Calculated properties

PtNiCuAl3 [#156] / EAM (force field) / stiffness matrix element C11 140.2 GPa / stiffness matrix element C12 83.41 GPa / stiffness matrix element C13 59.92 GPa / stiffness matrix element C33 181.7 GPa / stiffness matrix element C44 10.47 GPa
C15H17NO3 [#4] / r²SCAN + spin-orbit coupling / r2SCAN band gap with spin-orbit coupling 4.46 eV
La2RhAuCd4 [#38] / r2SCAN / EFG Vzz (Rh) 16.5 ×10²¹ V/m² / Rh quadrupolar asymmetry parameter ηQ 0.46
antifluorite lithium telluride / r2SCAN / enthalpy of formation -1.20 eV atom⁻¹; vs experiment: formation enthalpy = -85 kcal/mol (298 K)
Ir2Rh [P-3m1], (0001) surface, 13.2 Å film / PBEsol+DMFT / highest long-lived on-site d-electron moment in the paramagnetic (PM) phase 0.107 μB / highest instantaneous on-site magnetic moment of the d electrons 1.286 μB / quasiparticle mass renormalisation 1.062
β′-Mg9Si5, point defect In_Si (site 3 of 3), 1 in 10 / rSCAN (remark: doubtful: it includes the strain energy of another functional's geometry) / substitution energy E_sub 0.50 eV
MnFeCo6 [#139] / PET-OMat-S (machine-learned potential) / mean atomic volume 10.3 Å³ per atom
Na2MgSiO4 [#33], at 300 K / r2SCAN / frequency ω at which the normalized cumulative κL of 100 nm grains reaches 90% 318 cm⁻¹
ZrCoGa5 [#123] / r2SCAN / mean imaginary dielectric constant ε₂ due to interband transitions at wavelengths of 800 to 2500 nm 24
C3S2 [Cmce] / r²SCAN+rVV10 / mean atomic volume 20.5 Å³ per atom
K2TiO3 [Cmcm] / r2SCAN / density 3.04 g/cc / ΔE vs. competing phases -49 meV per atom / atomisation energy per atom 5.14 eV atom⁻¹; vs experiment: density = 3.1 g/cm³
BaPdSn2 [#63] / r2SCAN / density 7.109 g/cc / mean nearest-neighbor separation 2.934 Å / cell length a 4.866 Å / cell length b 19.58 Å / c lattice constant 4.718 Å / mean first-shell distance at the Sn site 2.787 Å
Sr6BiAl(BO3)6 [#148], at 600 K / r2SCAN / κL along a in a single 100 nm grain 0.99 W/(m K) / intragranular κ_lat along the b axis (grain size 100 nm) 0.99 W/(m K) / grain-interior phonon thermal conductivity parallel to c at 100 nm grain size 1.2 W/(m K)
TiOs2Sn [#225] / rSCAN / mean atomic volume 15.6 Å³ per atom
Au5Sn [#155], point defect Rh_Sn, 1 in 4 / HSE06 / N(E) within ~0.4 eV of EF 0.303 states/eV per atom
CaZnTi2O6 [#15], holes / HSE06 + spin-orbit coupling / maximum PF/τ at 300 K 8.2 ×10¹⁰ W/(m K² s) / maximum PF/τ at 600 K 15 ×10¹⁰ W/(m K² s) / maximum PF/τ at 900 K 19 ×10¹⁰ W/(m K² s)